Computed values

r2SCAN+U predicts that monoclinic MoCs4F7 in C2/m has an energy above the convex hull of 41 meV atom⁻¹ and a ρ of 4.12 g/cm3.
r²SCAN gives cubic OsRuTiGe in F-43m an energy above the convex hull of 0.0 meV atom⁻¹, an E_coh of 6.35 eV/atom, a ρ of 12.27 g/cm3 and a formation energy with SOC of -0.585 eV/atom.
r2SCAN+rVV10 predicts that PbN2I2 in C2/m has an energy above the convex hull of 16 meV atom⁻¹, an E_coh of 3.56 eV/atom, a ρ of 4.58 g/cm3 and a formation energy with SOC of -0.390 eV/atom.
r2SCAN+U gives triclinic V3RbCs2F12 in P-1 an energy above the convex hull of 0.0 meV atom⁻¹ and a ρ of 3.94 g/cm3.
r2SCAN+rVV10 predicts that triclinic C7H7NO3 in P-1 has an energy above the convex hull of 243 meV atom⁻¹, an E_coh of 4.99 eV/atom and a ρ of 1.50 g/cm3.
r2SCAN+U predicts that triclinic Sn2PuKCl8 in P-1 has an energy above the convex hull of 41 meV atom⁻¹ and a ρ of 3.47 g/cm3.
r2SCAN+rVV10 predicts that Tl2ZnGeSe4 in I-42m has an energy above the convex hull of 0.0 meV atom⁻¹, an E_coh of 3.19 eV/atom, a ρ of 6.94 g/cm3 and a formation energy with SOC of -0.499 eV/atom.
r2SCAN+rVV10 gives SrAg2ThBr8 in P-1 an energy above the convex hull of 71 meV atom⁻¹, an E_coh of 3.71 eV/atom, a ρ of 4.98 g/cm3 and a formation energy with SOC of -1.502 eV/atom.
r2SCAN+rVV10 predicts that monoclinic In2Ag2Te3Se in C2 has an energy above the convex hull of 6 meV atom⁻¹, an E_coh of 3.09 eV/atom, a ρ of 5.90 g/cm3 and a formation energy with SOC of -0.358 eV/atom.
r2SCAN+U+rVV10 predicts that hexagonal MnFrCl3 in P63/mmc has an energy above the convex hull of 0.0 meV atom⁻¹, a ρ of 4.46 g/cm3 and a formation energy with SOC of -1.955 eV/atom.
r2SCAN+rVV10 gives orthorhombic Ag3SbF8 in C222 an energy above the convex hull of 129 meV atom⁻¹, an E_coh of 3.38 eV/atom, a ρ of 5.00 g/cm3 and a formation energy with SOC of -1.754 eV/atom.
r2SCAN+U gives K4CuMg3F12 in I4/mmm an energy above the convex hull of 9 meV atom⁻¹ and a ρ of 3.39 g/cm3.
r2SCAN+rVV10 gives Rb3Ce2InSe6 in C2/m an energy above the convex hull of 61 meV atom⁻¹, an E_coh of 4.16 eV/atom and a ρ of 4.94 g/cm3.
r2SCAN+U predicts that CoMn4O8 in R-3m has an energy above the convex hull of 66 meV atom⁻¹ and a ρ of 4.47 g/cm3.
r2SCAN+rVV10 predicts that monoclinic OsTlNa2Br8 in P2/m has an energy above the convex hull of 48 meV atom⁻¹, an E_coh of 2.93 eV/atom, a ρ of 5.23 g/cm3 and a formation energy with SOC of -0.836 eV/atom.
r²SCAN gives monoclinic CsCO2F in P21/m an energy above the convex hull of 2 meV atom⁻¹, an E_coh of 4.93 eV/atom and a ρ of 2.99 g/cm3.
r2SCAN+rVV10 gives tetragonal AlGa4CuTe8 in P-42m an energy above the convex hull of 8 meV atom⁻¹, an E_coh of 3.25 eV/atom, a ρ of 5.54 g/cm3 and a formation energy with SOC of -0.378 eV/atom.
r2SCAN+U+rVV10 gives monoclinic MnSrRbI5 in C2/c an energy above the convex hull of 60 meV atom⁻¹, a ρ of 3.88 g/cm3 and a formation energy with SOC of -1.412 eV/atom.
r2SCAN+rVV10 gives triclinic PuRb2I6 in P-1 an energy above the convex hull of 13 meV atom⁻¹, an E_coh of 2.98 eV/atom, a ρ of 4.96 g/cm3 and a formation energy with SOC of -1.418 eV/atom.
r2SCAN+rVV10 predicts that monoclinic C6H9N2O5P in Cc has an energy above the convex hull of 149 meV atom⁻¹, an E_coh of 4.82 eV/atom and a ρ of 1.69 g/cm3.
Experiment gives AlBiO3 (perovskite, R3c) a density of 8.201 g/cm³ (from unit-cell volume). r²SCAN gives orthorhombic AlBiO3 in Pmc21 an energy above the convex hull of 59 meV atom⁻¹, an E_coh of 5.14 eV/atom, a ρ of 8.06 g/cm3 and a formation energy with SOC of -2.164 eV/atom.
r2SCAN+rVV10 gives C19H12ClN3O in P-1 an energy above the convex hull of 273 meV atom⁻¹, an E_coh of 5.38 eV/atom and a ρ of 1.57 g/cm3.
r2SCAN+rVV10 predicts that monoclinic Fe4Te3Se in C2 has an energy above the convex hull of 6 meV atom⁻¹, an E_coh of 3.91 eV/atom, a ρ of 5.87 g/cm3 and a formation energy with SOC of -0.163 eV/atom.
r2SCAN+rVV10 gives C11H13NO4 in P-1 an energy above the convex hull of 201 meV atom⁻¹, an E_coh of 4.85 eV/atom and a ρ of 1.48 g/cm3.